DFT results

## BaYGe4N7 (P63mc), holes
HSE06 + spin-orbit coupling results
thermoelectric power (TEP) at 600 K with doping of 1e+18 per cubic centimetre: 766 uV/K
thermoelectric power (TEP) at 600 K with doping of 1e+19 per cubic centimetre: 568 uV/K
thermoelectric power (TEP) at 600 K with doping of 1e+20 per cubic centimetre: 369 uV/K
thermoelectric power (TEP) at 600 K with doping of 1e+21 per cubic centimetre: 171 uV/K